First-principles data

Calculations on MgNa2PaS4 [P2/m] with r2SCAN yield a magnitude of the Pa spin magnetic moment with spin-orbit coupling of 0.67 Bohr magnetons.
With r2SCAN+U, we obtain for Cl6NaTlU [P-31c] a magnitude of the U spin magnetic moment with spin-orbit coupling of 1.77 Bohr magnetons and a total ms (with SOC) of 1.90 μB per formula unit.
Calculations on CrO5Ta [Pnma] with r2SCAN+U yield a magnitude of the Cr spin magnetic moment with spin-orbit coupling of 0.79 Bohr magnetons and a total ms (with SOC) of 1.00 μB per formula unit.
With r2SCAN+rVV10, we obtain for Br6CsKOs [C2] a magnitude of the Os spin magnetic moment with spin-orbit coupling of 1.14 Bohr magnetons.
Calculations on Al10Fe2Yb [Cmcm] with r2SCAN yield a magnitude of the Fe spin magnetic moment with spin-orbit coupling of 1.00 Bohr magnetons.
With r2SCAN, we obtain for AuCo8Hf3 [P3m1] a magnitude of the Hf spin magnetic moment with spin-orbit coupling of 0.29 Bohr magnetons and a total ms (with SOC) of 10.45 μB per formula unit.
Calculations on niobium(IV) telluride (NbTe2) [P63/mmc] with r2SCAN+rVV10 yield a magnitude of the Nb spin magnetic moment with spin-orbit coupling of 0.57 Bohr magnetons and a total ms (with SOC) of 0.80 μB per formula unit.
Calculations on BaI6MnNa2 [R3] with r2SCAN+U+rVV10 yield a magnitude of the Mn spin magnetic moment with spin-orbit coupling of 4.65 Bohr magnetons.
With r2SCAN, we obtain for MnPd6Sb [P4/mmm] a magnitude of the Mn spin magnetic moment with spin-orbit coupling of 4.26 Bohr magnetons.
Calculations on GePuRbS4 [P-1] with r2SCAN+rVV10 yield a magnitude of the Pu spin magnetic moment with spin-orbit coupling of 4.59 Bohr magnetons and a total ms (with SOC) of 4.85 μB per formula unit.
With r2SCAN+U, we obtain for CaNiO6SrW [Pc] a magnitude of the Ni spin magnetic moment with spin-orbit coupling of 1.71 Bohr magnetons.
With r2SCAN+rVV10, we obtain for Cl4F2TaTl2 [C2/m] a magnitude of the Ta spin magnetic moment with spin-orbit coupling of 0.32 Bohr magnetons.
Calculations on Ce3UO8 [R-3m] with r2SCAN+U yield a magnitude of the U spin magnetic moment with spin-orbit coupling of 0.80 Bohr magnetons and a total ms (with SOC) of 1.88 μB per formula unit.
With r2SCAN+rVV10, we obtain for Cs3Te6ThU2 [C2/m] a magnitude of the Th spin magnetic moment with spin-orbit coupling of 0.17 Bohr magnetons, a magnitude of the U spin magnetic moment with spin-orbit coupling of 2.69 Bohr magnetons and a total ms (with SOC) of 6.57 μB per formula unit.
With r2SCAN, we obtain for MnPtCuZn [F-43m] a magnitude of the Mn spin magnetic moment with spin-orbit coupling of 3.97 Bohr magnetons.
Calculations on Cl8Li2SnU [P-1] with r2SCAN+U yield a magnitude of the U spin magnetic moment with spin-orbit coupling of 1.76 Bohr magnetons and a total ms (with SOC) of 1.90 μB per formula unit.
Calculations on CuMoO6Te [P-421m] with r2SCAN+rVV10 yield a magnitude of the Cu spin magnetic moment with spin-orbit coupling of 0.70 Bohr magnetons and a total ms (with SOC) of 1.00 μB per formula unit.
Calculations on K4Pu3SbTe8 [R-3m] with r2SCAN+rVV10 yield a magnitude of the Pu spin magnetic moment with spin-orbit coupling of 4.80 Bohr magnetons and a total ms (with SOC) of 14.59 μB per formula unit.
With r2SCAN+rVV10, we obtain for Cl6CsCuI2 [P-1] a magnitude of the Cu spin magnetic moment with spin-orbit coupling of 0.27 Bohr magnetons and a total ms (with SOC) of 0.20 μB per formula unit.
Calculations on Co2SbSc5 [I4/mcm] with r2SCAN yield a magnitude of the Co spin magnetic moment with spin-orbit coupling of 0.97 Bohr magnetons and a total ms (with SOC) of 0.14 μB per formula unit.
Calculations on Hf4InTi [C2/m] with r2SCAN yield a magnitude of the Ti spin magnetic moment with spin-orbit coupling of 0.79 Bohr magnetons and a total ms (with SOC) of 0.74 μB per formula unit.
With r2SCAN, we obtain for AmB2Li4O6 [P42/mnm] a magnitude of the Am spin magnetic moment with spin-orbit coupling of 5.96 Bohr magnetons and a total ms (with SOC) of 6.86 μB per formula unit.
With r2SCAN+U+rVV10, we obtain for Cl9Cr2RbTl3 [P-3m1] a magnitude of the Cr spin magnetic moment with spin-orbit coupling of 3.08 Bohr magnetons and a total ms (with SOC) of 7.00 μB per formula unit.
Calculations on PdPt2Cu [P4/mmm] with r2SCAN yield a magnitude of the Pd spin magnetic moment with spin-orbit coupling of 0.00 Bohr magnetons and a total ms (with SOC) of 0.00 μB per formula unit.